First-principles data

AlZnY$_{2}$ (Amm2, No. 38), point defect Li$_\text{Zn}$, 1 in 6 / hybrid DFT (HSE06) / density of states within about 0.4 eV of the Fermi level 0.721 states/eV per atom
ordered Ta$_{1.5}$Nb$_{0.5}$O$_{3}$ (P$\bar{1}$, No. 2), -1.2% uniaxial strain along [100] / DFT (r2SCAN) / volume 14 Å³ per atom
MoTi$_{3}$Si$_{2}$ (Fmm2, No. 42), +1% uniaxial strain along [010] / DFT (r2SCAN) / calculated band gap 0.0 eV
PdNiO$_{3}$ (R$\bar{3}$, No. 148), (01$\bar{1}$2) surface, 2 O termination above Ni / r2SCAN+U / calculated gap at face 0.55 eV
Fe$_{4}$NaSb$_{12}$ skutterudite / DFT (r2SCAN) / nearest neighbours (Fe–Sb) 2.58 Å / nearest neighbours (Na–Sb) 3.44 Å
β-Ga$_{2}$O$_{3}$, migration of the nitrogen interstitial, q=+3 / hybrid DFT (HSE06) / migration barrier (along [0 1 0]) 0.65 eV
AgPd$_{3}$Ca$_{2}$ (R$\bar{3}$m, No. 166) / DFT (r2SCAN) / energy of formation -0.6 eV per atom
KScHBP2O9 (P-1) / DFT (r2SCAN) / bulk modulus 58 GPa
CSi$_{7}$ (R3, No. 146) / DFT-PBEsol (remark: doubtful: the cells may differ in a second way, such as a distortion that only some of them made, so their differences needn't come from the stated change) / density of states within about 0.2 eV of the Fermi level 0.229 states/eV per atom / shear modulus (Hill average) 41.40 GPa / Young's modulus (Hill average) 99.06 GPa / elastic constant C11 187.9 GPa / elastic constant C12 55.68 GPa / elastic constant C13 43.64 GPa
MoNaK$_{2}$F$_{6}$ (Fm$\bar{3}$m, No. 225) / r2SCAN+U / gap slope with pressure 53.8 meV/GPa / calculated gap slope with log volume -2.58 eV / calculated least direct gap slope with log volume -3.15 eV / log moment slope with log volume 0.02 / hydrostatic bulk modulus 48.1 GPa
Cu$_{7}$Ni$_{2}$ (P$\bar{3}$1m, No. 162) / DFT (r2SCAN) / site moments (Ni) 0.11 μB
VGaMgO4 (No. 91) / r2SCAN+U / mean Bader basin volume (Mg) 4.4 Å³ / mean Bader basin volume (Ga) 8.8 Å³ / mean Bader basin volume (V) 7.7 Å³ / mean Bader basin volume (O) 12.8 Å³
Al$_{4}$Sr$_{3}$ (Immm, No. 71) / DFT (r2SCAN) / volume 31 Å³ per atom
BiSbS2Te (P2/m) / optB86b-vdW (remark: doubtful) / hole mass (harmonic mean over directions) 0.508 m_e
InSeCl (P3m1, No. 156) / HSE06+D3 / calculated band gap 2.6 eV
UIrSn (P-62m) / DFT (r2SCAN) / net moment 0.0 μB per atom
Ca5Si2N6 (C2/m), C on N's site, site 4i at 0.36 0 0.07, in the growth that favours it most / r2SCAN with HSE06 band edges / formation energy with Fermi level at valence band top (charge +1) 0.95 eV / formation energy with Fermi level at valence band top (charge 0) 1.29 eV / formation energy with Fermi level at valence band top (charge -1) 2.78 eV
Nb$_{5}$Te$_{2}$ (I4/mmm, No. 139) / r2SCAN, for the best-conducting or the mean polarisation (remark: above a zero of ε1 at 0.98 eV that is too damped to count) / energy of the lowest plasmon for the best-conducting or the mean polarisation 20.65 eV
orthorhombic CuSrO$_{2}$ / GW (G0W0 from r2SCAN) / quasiparticle weight at valence top 0.68 / quasiparticle weight at conduction bottom 0.63
PtIr$_{5}$Sc$_{6}$ (Cmmm, No. 65) / DFT (r2SCAN) / states at Fermi level with spin-orbit coupling 0.35 per eV per atom / cohesive energy with spin-orbit coupling 6.21 eV/atom
Ga$_{3}$AgHf$_{2}$ (Cm, No. 8) / DFT (r2SCAN) / nearest neighbours (Ag–Ga) 2.50 Å / nearest neighbours (Ga–Ga) 2.50 Å / nearest neighbours (Hf–Ga) 2.84 Å
Yb2BeSi3 (Fmmm) / DFT (r2SCAN) / calculated band gap with spin-orbit coupling 0.00 eV
Ba3MoO5 (I4/mcm) / DFT (r2SCAN) / net moment 0.0 μB per atom
C$_{30}$H$_{20}$Cl$_{2}$ (P$\bar{1}$, No. 2) / hybrid DFT (HSE06) / calculated least direct gap 2.30 eV / calculated band gap with spin-orbit coupling 2.21 eV